First-principles data

B3 BeTe; rSCAN; unit-cell volume 181.0 Å³; number of atoms in the cell 8
CaMn2Sb2 (space group I41md); r2SCAN meta-GGA; unit cell volume (60 atoms) 1579 Å³; volume per atom 26.31 Å³
Sr6IrRhC6P4N2 (space group Pm); N12; volume of the conventional unit cell (20 atoms) 421.1 Å³; volume per atom 21.05 Å³
SnTl2I6 (space group Fm-3m); r2SCAN meta-GGA; cell volume V (36 atoms) 1496 Å³; volume per atom 41.55 Å³
Y2HfO5 (space group Cmcm); r2SCAN meta-GGA; volume of the conventional unit cell 493.5 Å³; number of formula units Z 4
Be(OH)2 (space group P212121); r2SCAN meta-GGA; unit cell volume 145.2 Å³; number of atoms in the cell 20
Zn3MgSTe2Se (space group Pmm2); PET-OMAD-S (machine-learned potential); cell volume 202.1 Å³; number of formula units Z 1
Fe2CoPd (space group Cmmm); PET-OMat-S (machine-learned potential); cell volume V (Z = 2) 101.3 Å³; volume per atom 12.66 Å³
CaCd2O3 (space group Cmcm); r2SCAN meta-GGA; cell volume (Z = 4) 374.6 Å³
YSb4I15 (space group P-1); r2SCAN+D3; volume of the unit cell (40 atoms) 1681 Å³; volume per atom 42.02 Å³
AlZn2Cu4 (space group I4/mmm); MACE-MPA-0 (machine-learned potential); unit cell volume (Z = 2) 198.2 Å³; volume per atom 14.16 Å³
SnO2 (space group P6422); rigid-ion Morse (force field); unit-cell volume 216.3 Å³; number of atoms in the cell 9
GeSi2N4 (space group Cc); GFN1-xTB (tight binding); volume of the unit cell (Z = 4) 304.4 Å³
CsBrCl2 (space group P6_3/mmc); HSE06+D3; volume of the conventional unit cell (Z = 2) 254.2 Å³
Be2CaP2 (space group P-3m1); HSE06 hybrid DFT; unit-cell volume (5 atoms) 79.75 Å³
B4AlSb3As2 (space group Imm2); PET-MAD-S 1.6 (machine-learned potential); unit-cell volume (Z = 2) 359.8 Å³